DFT results

DFT-r2SCAN gives orthorhombic YMnAl (Imma) an yttrium 4d occupation number per atom of 2.2, a barycentre of the filled part of the Y 4d band referenced to the Fermi energy of -1.63 eV, a manganese 3d occupation number per atom of 5.5, a barycentre of the filled part of the Mn 3d band referenced to the Fermi energy of -3.07 eV, an aluminum 3p occupation number per atom of 2.6 and a barycentre of the filled part of the Al 3p band referenced to the Fermi energy of -2.40 eV. DFT-r2SCAN predicts that rhombohedral Mg2Pd4GaSn (R-3m) has a palladium 4d occupation number per atom of 9.5, a barycentre of the filled part of the Pd 4d band referenced to the Fermi energy of -3.44 eV, a gallium 4s occupation number per atom of 1.3, a barycentre of the filled part of the Ga 4s band referenced to the Fermi energy of -7.22 eV, a gallium 4p occupation number per atom of 2.6 and a barycentre of the filled part of the Ga 4p band referenced to the Fermi energy of -3.55 eV. DFT-r2SCAN gives cubic SrPd4F12 (Im-3) a mean spin-splitting energy over the uppermost 1 eV of the occupied bands of 0.018 eV, an average spin splitting in the lowest 1 eV of unoccupied states of 0.015 eV and an energy of the lowest competing magnetic order relative to the lowest altermagnetic order of 12 meV per magnetic atom. PBEsol+SOC gives substitutional In on the Al site (In_Al) (12-fold site) in tetragonal CoAg2Al2 (I4mm) (substituted fraction x = 1/10) a density of electronic states g(E) within roughly 0.4 eV on either side of the Fermi level of 0.532 states/eV per atom, a net magnetic moment of the simulation cell (spin only) of 2.663 μ_B, a maximum atom-resolved spin moment of 0.582 μ_B and a highest atom-resolved orbital moment mL in absolute value of 0.026 μ_B. r2SCAN+rVV10 gives tetragonal ZrAs2Se (P4mm) an electronic density of states at the Fermi level N(EF) of 0.16 per eV per atom. r2SCAN+rVV10 gives YTe5 (Cmcm) a calculated band gap of the monolayer of 0.00 eV. r2SCAN+rVV10 predicts that monoclinic FeCo4Al (C2/m) has a calculated bandgap of 0.00 eV. DFT-r2SCAN gives triclinic Li6Ac2O5(O2) (P-1) an average atomic basin volume of lithium from Bader analysis of 3.0 Å³, an average atomic basin volume of actinium from Bader analysis of 22.1 Å³ and an average atomic basin volume of oxygen from Bader analysis of 16.5 Å³. r2SCAN+U predicts that Sr3CoO5 (I4/mcm) has an effective mass of holes in the a–b plane of 1.6 m0 and a c-axis hole mass mh,c of 15 m0. DFT-HSE06 gives substitutional Ni on the Cu site (Ni_Cu) in tetragonal CuInSiS4 (I-4) (remark: further charges may be stable) a transition level ε(+1/0) measured from the VBM of 1.02 eV and a transition level ε(+1/0) measured down from the CBM of 1.69 eV. r2SCAN+rVV10 gives WC (10-10) (P-6m2) on top of InGaAs2 (112) (P-4m2) [zincblende (110)] (remark: this method failed a lab check: work of separation) a work of separation of 1.63 J m-2. G₀W₀@HSE06 with spin-orbit coupling gives tetragonal GaGe2Sb (I-42d) (start: HSE06) a classification margin from one-shot GW of 0.32 eV and a signed inversion gap at the G0W0 level (negative when bands are inverted) of 0.32 eV. DFT-r2SCAN gives rhombohedral HfZnPN (R-3m) an E_hull of 40 meV per atom, a cohesive energy (E_coh) of 5.08 eV atom⁻¹, a mass density of 8.07 g/cc and a formation energy with SOC of -1.078 eV atom⁻¹. DFT-r2SCAN gives rhombohedral WNi8Sb (R-3m) a net magnetic moment μ of 0.00 μB/atom. DFT-HSE06 predicts that substitutional Sn on the Nb site (Sn_Nb) in B-niobium pentoxide (C2/c) has a ZPL of the conduction-band-to-defect transition (initial charge state 0) of 3.02 eV, a relaxation energy for electron capture in charge state 0 of 1.54 eV, a mean phonon energy Eph for capture of an electron by the 0 charge state of 50 meV, a Huang–Rhys factor (lower bound) for electron capture in the 0 charge state of 31.0, a configuration-coordinate crossing-point barrier for electron capture by the 0 charge state of 0.36 eV and an emission maximum assuming radiative electron capture by a center of charge 0 of 1.49 eV. r2SCAN+rVV10 gives the 121Sb Mössbauer spectrum of Ba6PdSb2 (P-62m) an isomer shift at Sb nuclei (InSb standard) of 1.17 mm/s, a Sb quadrupole interaction eQV_zz of 0.70 mm/s, a Sb-site Vzz of -1.61 ×10²¹ V/m² and an asymmetry parameter of the electric field gradient at Sb of 0.00. r2SCAN+U predicts that orthorhombic MgFeTi4O10 (Amm2) has an average iron spin moment with its induced spin polarisation included of 4 μ_B. the learned potential PET-MAD, at its own relaxed structure and not DFT's gives monoclinic LaHfSbO5 (P21/c) a volume after relaxation with a machine learning potential of 15.16 A^3/atom, an E_f (MLIP energies, MLIP-relaxed geometries) of -2.938 eV atom⁻¹ and a formation energy with respect to competing phases, with relaxations and energies from the same ML interatomic potential of 158 meV per atom. DFT-r2SCAN gives Sr3Sc2Cu2O5Se2 (I4/mmm) a volume of 16.0 A^3/atom. r2SCAN+D4 gives tetragonal LiLa2CuO2S2 (P-4m2) ((100) biaxial strain, ε∥ = +1.6%, ε⊥ = 0) a lowest Γ-point phonon frequency excluding acoustic modes (imaginary reported as negative) of 61.72 cm⁻¹, an average electronic part of the relative permittivity of 5.731 and a long-wavelength refractive index n∞ averaged over polarisation directions of 2.394. r2SCAN+rVV10 with HSE06 band edges predicts that substitutional Cl on the Se site (Cl_Se) in rhombohedral InGeSe (R-3m) (under the most favorable growth conditions for the defect) has a formation energy E_f of the defect with charge +1 for a Fermi level at the top of the valence band of 0.26 eV, a formation energy E_f of the defect with charge 0 for a Fermi level at the top of the valence band of 1.00 eV and a formation energy E_f of the defect with charge -1 for a Fermi level at the top of the valence band of 2.01 eV. an estimate of the branch point (r2SCAN) predicts that rhombohedral Cd4TeS3 (R3m) has a branch-point energy EBP above the valence-band edge of 0.34 eV. DFT-r2SCAN gives Cl on O's site in amorphous Ga2O3 (mean over sites, Fermi level at the valence band's top, against Cl2 molecules and O2 molecules) (remark: the same calculation in HSE06 failed its lab check; a learned potential made the glass) an E_form for charge state +1 of 0.37 eV and an E_form for charge state -1 of 6.24 eV. DFT-r2SCAN gives Mg6ZnIn (P-6m2) an interband imaginary permittivity ε″ at 3 eV of 5.1 and an interband imaginary permittivity ε″ at 5 eV of 0.85.